## substitutional Al on the Si site at the C54-TiSi2(311)/Si(111) interface, 1.3·10¹⁴ at./cm²
DFT-HSE06 results
remark: an idealized interface; the same calculation in r2SCAN failed its lab check
shift of the electron barrier (doped less clean): 0.14 eV

## BiZr2Se6 [C2/m]
r²SCAN+rVV10 results
elastic constant (C46): 14.2 GPa

## orthorhombic HfSi2 (010)/c-BN (100) stack
r²SCAN+rVV10 results
remark: this method failed a lab check: work of separation
work of separation: 4.61 J/m²

## BiScSe3 [P21/m]
DFT-r2SCAN results
bulk modulus: 29 GPa

## Ni8AlAs2 [Immm]
DFT-r2SCAN results
field gradient Vzz (Al): -0.43 ×10²¹ V/m²
field gradient's asymmetry (Al): 0.03
quadrupole coupling size (Al): 1.53 MHz
highest NQR line (Al): 0.458 MHz
field gradient Vzz (As): -2.41 ×10²¹ V/m²
field gradient's asymmetry (As): 0.78

## CsCdAuS2 [Cmme]
r²SCAN+rVV10 results
mean phonon frequency (Cs): 53 cm-1
mean phonon frequency (Cd): 95 cm-1
mean phonon frequency (Au): 71 cm-1
mean phonon frequency (S): 236 cm-1

## AlYZn2 [Fm-3m]
DFT (LDA) results
formation energy: -0.4 eV/atom

## RbSrRhF6 [Imma]
DFT-r2SCAN results
electron density of states mass: 3.0 m_e
effective density of conduction states at 300 K: 1.3e+20 per cm³
distance to the next conduction band: 1.21 eV
hole density of states mass: 38 m_e
effective density of valence states at 300 K: 5.9e+21 per cm³
distance to the next valence band: 0.00 eV

## YMn2GeSi [I4mm]
DFT-r2SCAN results
volume: 17 Å³/atom

## GeSb4Te6S [P-3m1], (0001) slab, outermost layer Te, subsurface Sb and S, from the bulk band edges
r²SCAN+rVV10 results
surface ionization energy: 4.6 eV

## amorphous 70.1Al2O3·16.8La2O3·13.1HfO2
r²SCAN+rVV10 results
remark: a learned potential made the glass
mean Born charge (Al): 2.76 e
mean Born charge (Hf): 4.48 e
mean Born charge (La): 3.97 e
mean Born charge (O): -2.03 e

## NaYSiS4 [P21/m]
DFT-r2SCAN results
hole mass (along b): 0.41 m_e
hole mass (at 4° from the normal to the ab plane): 2.8 m_e
hole mass (at 4° from a): 3.9 m_e

## Li3BaTcN3 [R-3]
DFT-HSE06 results
calculated least direct gap: 1.43 eV
calculated band gap with spin-orbit coupling: 1.33 eV

## PuMgSb2 [P4/nmm]
DFT-r2SCAN results
largest atomic moment: 5.27 μB
magnetisation: 0.62 T
size of the spin polarisation at Fermi level: 90 %
lead of parallel spins over the best other order: 19 meV per magnetic atom

## LaSiAl [P63/mmc]
rVV10 results
remark: doubtful
density of states within about 0.2 eV of the Fermi level: 0.320 states/eV per atom

## CePd3As2 [C2/m]
DFT-r2SCAN results
states at the Fermi level per eV per atom of its element (Ce 5d): 0.45
states at the Fermi level per eV per atom of its element (Ce 4f): 0.46
states at the Fermi level per eV per atom of its element (Pd 4d): 0.31
states at the Fermi level per eV per atom of its element (As 4s): 0.023
states at the Fermi level per eV per atom of its element (As 4p): 0.40

## Na2UF6 [P-3]
r²SCAN+U results
rms displacement at 298 K (Na, c): 0.190 Å
rms displacement at 298 K (Na, perpendicular to c): 0.126 Å
rms displacement at 298 K (U, c): 0.073 Å
rms displacement at 298 K (U, perpendicular to c): 0.072 Å
rms displacement at 298 K (F, c): 0.118 Å
rms displacement at 298 K (F, perpendicular to c): 0.111 Å

## cubic CsF (100) on a proustite Ag3AsS3 (11-20) substrate
r²SCAN+rVV10 with HSE06 band edges results
valence offset (film less substrate): -2.74 eV
conduction offset (film less substrate): 2.83 eV

## Co2AlGe [P4/mmm]
DFT-r2SCAN results
mean Bader charge (Co): -0.99 e
mean Bader charge (Al): 1.96 e
mean Bader charge (Ge): 0.03 e

## LiUO3 [R-3c]
SevenNet-l3i5 (machine-learned potential) results
remark: without LO-TO splitting
highest zone-center phonon frequency: 579 cm-1

## CuCdRhF6 [P42nm]
DFT-r2SCAN results
volume: 13 Å³/atom

## In3Ga2As5 [Imm2]
DFT-HSE06 results
formation energy: -0.4 eV/atom

## Zn3PtO5 [Pbam]
DFT-r2SCAN results
density: 7.70 g/cm³
energy above competing phases: 4 meV/atom
cohesive energy: 4.02 eV/atom

## Ga2Te5 [Cmc21]
r²SCAN+rVV10 results
rms displacement at 298 K (Ga, a): 0.121 Å
rms displacement at 298 K (Ga, b): 0.142 Å
rms displacement at 298 K (Ga, c): 0.137 Å
rms displacement at 298 K (Te, a): 0.115 Å
rms displacement at 298 K (Te, b): 0.136 Å
rms displacement at 298 K (Te, c): 0.131 Å